Simulation summary

At the r2SCAN meta-GGA level, Li2Mg2PdCuSn2 (P-4m2) shows a hull distance of 6 meV per atom, a cohesive energy E_c of 3.07 eV/atom, a DOS at the Fermi level of 0.20 per eV per atom, a Sommerfeld constant without mass enhancement of 3.68 mJ/(mol K²), a density ρ of 5.88 g/cm³ and a ΔE_f with SOC of -0.431 eV/atom.
At the r2SCAN meta-GGA level, Pd5Au4Bi (P4/mmm) shows a hull distance of 50 meV per atom, a cohesive energy E_c of 3.76 eV/atom, a DOS at the Fermi level of 0.30 per eV per atom, a Sommerfeld constant without mass enhancement of 7.1 mJ/(mol K²), a density ρ of 14.82 g/cm³ and a ΔE_f with SOC of -0.095 eV/atom.
According to PBEsol+DMFT at 600 K with a fixed double counting, Co2NiCu5 (R-3m) (double counting: fixed, bands: pbesol, kelvin: 600) has an electronic heat capacity coefficient by DMFT of 80.0 mJ/(mol K²).
According to r2SCAN+U, AlVO3 (P-1) has a S_vib(50 K) of 1.0 J/(mol K), a S_vib(100 K) of 8.0 J/(mol K), a S_vib(200 K) of 35.5 J/(mol K), a S_vib(298 K) of 65.0 J/(mol K), a S_vib(600 K) of 136.5 J/(mol K) and a S_vib(1000 K) of 196.0 J/(mol K).